First-principles data

Calculations on NaGeAs (P63mc) with r2SCAN yield a ΔHf of -0.4 eV/atom.
With r2SCAN+rVV10, we obtain for tetragonal Pd2Hg intermetallic (I4_1/amd) a ΔHf of -0.2 eV/atom.
Calculations on ScV2H7 (P4/nmm) with r2SCAN yield a ΔHf of -0.4 eV/atom.
With r2SCAN, we obtain for orthorhombic cesium rubidium carbide (CsRbC2) (Pnma) a ΔHf of 0.2 eV/atom.
With r2SCAN, we obtain for AcHS (P4/nmm) a ΔHf of -1.8 eV/atom.
Calculations on trigonal Mg6 Se1 Te5 (P31m) with PBEsol yield a ΔHf of -0.9 eV/atom.
Calculations on monoclinic F2 Rb2 S2 Zr1 (C2/m) with r2SCAN+rVV10 yield a ΔHf of -2.6 eV/atom.
With HSE06, we obtain for orthorhombic bismuth niobium oxide (BiNbO4) (Cmc2_1) a ΔHf of -2.1 eV/atom.
With PBE, we obtain for cubic H3 N1 Ti4 (Pm-3m) a ΔHf of -0.7 eV/atom.
Experimentally, MgSe (phase not stated) has a formation enthalpy of -65.2 kcal/mol (298 K). Calculations on NiAs-type MgSe with MACE-MPA-0 (machine-learned potential) yield a ΔHf of -1.2 eV/atom.
In the lab, In2O3 (R-3c) shows a formation enthalpy of -925.92 kJ/mol (α, 298 K). Calculations on corundum-type In2O3 with LDA yield a ΔHf of -1.9 eV/atom.
Calculations on cubic rubidium copper mercury fluoride (RbCuHgF6) (F-43m) with r2SCAN yield a ΔHf of -2.0 eV/atom.
Calculations on triclinic B2 Be6 O9 (P1) with r2SCAN yield a ΔHf of -2.8 eV/atom.
With r2SCAN, we obtain for rhombohedral Ge2 K2 O5 (R3) a ΔHf of -1.8 eV/atom.
With PBE, we obtain for triclinic I8 Se1 Tl10 (P1) a ΔHf of -0.6 eV/atom.
Calculations on tetragonal sodium lithium platinum hydride (NaLi2PtH3) (P4/mmm) with PBEsol yield a ΔHf of -0.4 eV/atom.
With r2SCAN, we obtain for rhombohedral YCo2Ni intermetallic (R-3m) a ΔHf of -0.2 eV/atom.
With r2SCAN, we obtain for cubic N12 O1 P6 Sr4 (I-43m) a ΔHf of -1.2 eV/atom.
Calculations on AlS (R3m) with r2SCAN+rVV10 yield a ΔHf of -1.0 eV/atom.
With r2SCAN, we obtain for CuInCr4S8 (F-43m) a ΔHf of -1.0 eV/atom.
With vdW-DF3-opt2, we obtain for tetragonal F2 O5 Ti3 (I-4m2) a ΔHf of -3.3 eV/atom.
Calculations on Li7BiS2 (I41md) with PBE yield a ΔHf of -1.0 eV/atom.
Calculations on NaMnO2 (I41/a) with r2SCAN yield a ΔHf of -2.0 eV/atom.
With r2SCAN+rVV10, we obtain for monoclinic Ge2 H3 Li1 O6 (Cm) a ΔHf of -1.7 eV/atom.